With r2SCAN meta-GGA, we obtain for ScCoZn₂ in Cmcm an energy above hull (E_hull) of 98 meV/atom, a cohesive energy (E_coh) of 3.14 eV per atom, a DOS(E_F) of 0.46 per eV per atom, a bare linear specific-heat coefficient γ_b of 4.36 mJ/(mol K²) and a density of 6.39 g/cm3.

With r²SCAN+rVV10, we obtain for CaLa₃Y₂Se₆ in C2/m an energy above hull (E_hull) of 17 meV/atom, a cohesive energy (E_coh) of 5.51 eV per atom, a DOS(E_F) of 0.46 per eV per atom, a bare linear specific-heat coefficient γ_b of 13.0 mJ/(mol K²) and a density of 5.88 g/cm3.

Calculations on V₆PdGe in Pm3̄ with r2SCAN meta-GGA yield an energy above hull (E_hull) of 28 meV/atom, a cohesive energy (E_coh) of 4.75 eV per atom, a DOS(E_F) of 1.15 per eV per atom, a bare linear specific-heat coefficient γ_b of 21.68 mJ/(mol K²) and a density of 7.33 g/cm3.

With r2SCAN meta-GGA, we obtain for Zr₂As in I4/mmm an energy above hull (E_hull) of 43 meV/atom, a cohesive energy (E_coh) of 5.76 eV per atom, a DOS(E_F) of 0.61 per eV per atom, a bare linear specific-heat coefficient γ_b of 4.32 mJ/(mol K²) and a density of 7.22 g/cm3.

Calculations on ScAg₂ in Cmcm with r2SCAN meta-GGA yield an energy above hull (E_hull) of 100 meV/atom, a cohesive energy (E_coh) of 3.45 eV per atom, a DOS(E_F) of 0.51 per eV per atom, a bare linear specific-heat coefficient γ_b of 3.60 mJ/(mol K²) and a density of 7.66 g/cm3.

Calculations on MgMnRh₂ in P4/mmm with r2SCAN meta-GGA yield an energy above hull (E_hull) of 0.0 meV/atom, a cohesive energy (E_coh) of 4.42 eV per atom, a DOS(E_F) of 0.55 per eV per atom, a bare linear specific-heat coefficient γ_b of 5.16 mJ/(mol K²) and a density of 8.34 g/cm3.

With r2SCAN meta-GGA, we obtain for Sr2PtZn3Ga4 in P-4m2 an energy above hull (E_hull) of 52 meV/atom, a cohesive energy (E_coh) of 3.02 eV per atom, a DOS(E_F) of 0.41 per eV per atom, a bare linear specific-heat coefficient γ_b of 9.7 mJ/(mol K²), a density of 6.99 g/cm3 and a formation energy per atom including spin-orbit coupling of -0.507 eV per atom.

Calculations on NaCuTiSeS₂ in Cmcm with r2SCAN meta-GGA yield an energy above hull (E_hull) of 33 meV/atom, a cohesive energy (E_coh) of 4.18 eV per atom, a DOS(E_F) of 0.14 per eV per atom, a bare linear specific-heat coefficient γ_b of 1.98 mJ/(mol K²) and a density of 4.00 g/cm3.

With r2SCAN meta-GGA, we obtain for ErPtIn in P6̄2m (remark: 4f levels left out) an energy above hull (E_hull) of 0.0 meV/atom, a DOS(E_F) of 0.76 per eV per atom, a bare linear specific-heat coefficient γ_b of 5.34 mJ/(mol K²), a density of 12.5 g/cm3 and a formation energy per atom including spin-orbit coupling of -1.132 eV per atom.

With r2SCAN meta-GGA, we obtain for Mg₅Pd in P6̄2m an energy above hull (E_hull) of 61 meV/atom, a cohesive energy (E_coh) of 2.34 eV per atom, a DOS(E_F) of 0.36 per eV per atom, a bare linear specific-heat coefficient γ_b of 5.10 mJ/(mol K²) and a density of 3.25 g/cm3.

Calculations on AuRhTe2 in R-3m with r²SCAN+rVV10 yield an energy above hull (E_hull) of 136 meV/atom, a cohesive energy (E_coh) of 3.88 eV per atom, a DOS(E_F) of 0.15 per eV per atom, a bare linear specific-heat coefficient γ_b of 1.44 mJ/(mol K²), a density of 8.69 g/cm3 and a formation energy per atom including spin-orbit coupling of -0.202 eV per atom.

Calculations on SrNi₃ in Cmcm with r2SCAN meta-GGA yield an energy above hull (E_hull) of 65 meV/atom, a cohesive energy (E_coh) of 3.90 eV per atom, a DOS(E_F) of 0.83 per eV per atom, a bare linear specific-heat coefficient γ_b of 7.80 mJ/(mol K²) and a density of 6.07 g/cm3.

Calculations on Sr₃Ru₄O₁₂ in I4/mmm with r2SCAN meta-GGA yield an energy above hull (E_hull) of 57 meV/atom, a cohesive energy (E_coh) of 5.21 eV per atom, a DOS(E_F) of 0.15 per eV per atom, a bare linear specific-heat coefficient γ_b of 6.6 mJ/(mol K²) and a density of 6.07 g/cm3.

Calculations on FeCu2Al4 in I4/mmm with r2SCAN meta-GGA yield an energy above hull (E_hull) of 52 meV/atom, a cohesive energy (E_coh) of 4.04 eV per atom, a DOS(E_F) of 0.30 per eV per atom, a bare linear specific-heat coefficient γ_b of 4.90 mJ/(mol K²) and a density of 4.93 g/cm3.

Calculations on AmTaO₂N in Ama2 with r2SCAN meta-GGA yield an energy above hull (E_hull) of 13 meV/atom, a cohesive energy (E_coh) of 6.71 eV per atom, a DOS(E_F) of 0.12 per eV per atom, a bare linear specific-heat coefficient γ_b of 1.35 mJ/(mol K²), a density of 12.11 g/cm3 and a formation energy per atom including spin-orbit coupling of -2.550 eV per atom.

With r2SCAN meta-GGA, we obtain for HfVSn in P4/nmm an energy above hull (E_hull) of 78 meV/atom, a cohesive energy (E_coh) of 5.04 eV per atom, a DOS(E_F) of 0.48 per eV per atom, a bare linear specific-heat coefficient γ_b of 3.36 mJ/(mol K²), a density of 9.89 g/cm3 and a formation energy per atom including spin-orbit coupling of -0.276 eV per atom.

When SrZnSi (Ni2In type, P63/mmc) is measured, the density is 4.13 g/cm³ (direct density measurement). With r2SCAN meta-GGA, we obtain for SrZnSi in C2/m an energy above hull (E_hull) of 134 meV/atom, a cohesive energy (E_coh) of 3.03 eV per atom, a DOS(E_F) of 0.14 per eV per atom, a bare linear specific-heat coefficient γ_b of 0.99 mJ/(mol K²) and a density of 4.56 g/cm3.

With r2SCAN meta-GGA, we obtain for La₂Ni₂Al in Cmmm an energy above hull (E_hull) of 64 meV/atom, a cohesive energy (E_coh) of 4.51 eV per atom, a DOS(E_F) of 0.63 per eV per atom, a bare linear specific-heat coefficient γ_b of 7.45 mJ/(mol K²) and a density of 6.44 g/cm3.

With r2SCAN meta-GGA, we obtain for Mg₅Rh₆P in Immm an energy above hull (E_hull) of 0.0 meV/atom, a cohesive energy (E_coh) of 4.33 eV per atom, a DOS(E_F) of 0.30 per eV per atom, a bare linear specific-heat coefficient γ_b of 8.4 mJ/(mol K²) and a density of 7.52 g/cm3.

Calculations on CrFeCoGe in Imm2 with r2SCAN meta-GGA yield an energy above hull (E_hull) of 166 meV/atom, a cohesive energy (E_coh) of 4.14 eV per atom, a DOS(E_F) of 0.39 per eV per atom, a bare linear specific-heat coefficient γ_b of 3.68 mJ/(mol K²) and a density of 8.43 g/cm3.

With r²SCAN+U, we obtain for BaAgCu₂F₈ in I4̄ an energy above hull (E_hull) of 125 meV/atom, a DOS(E_F) of 0.35 per eV per atom, a bare linear specific-heat coefficient γ_b of 10.0 mJ/(mol K²) and a density of 5.42 g/cm3.

Calculations on Au₇Zn₂Ga₂ in Imm2 with r2SCAN meta-GGA yield an energy above hull (E_hull) of 61 meV/atom, a cohesive energy (E_coh) of 3.08 eV per atom, a DOS(E_F) of 0.28 per eV per atom, a bare linear specific-heat coefficient γ_b of 7.3 mJ/(mol K²), a density of 14.78 g/cm3 and a formation energy per atom including spin-orbit coupling of -0.125 eV per atom.

Calculations on ScHfB4 in Immm with r2SCAN meta-GGA yield an energy above hull (E_hull) of 0.0 meV/atom, a cohesive energy (E_coh) of 6.86 eV per atom, a DOS(E_F) of 0.18 per eV per atom, a bare linear specific-heat coefficient γ_b of 2.58 mJ/(mol K²), a density of 7.43 g/cm3 and a formation energy per atom including spin-orbit coupling of -1.003 eV per atom.

Calculations on CrNi₃Pd in P1̄ with r2SCAN meta-GGA yield an energy above hull (E_hull) of 119 meV/atom, a cohesive energy (E_coh) of 4.25 eV per atom, a DOS(E_F) of 1.10 per eV per atom, a bare linear specific-heat coefficient γ_b of 12.95 mJ/(mol K²) and a density of 9.26 g/cm3.